At the DFT (r2SCAN) level, C2Si2U3 [I4/mmm] shows a cell volume (14 atoms) of 238.1 Å³.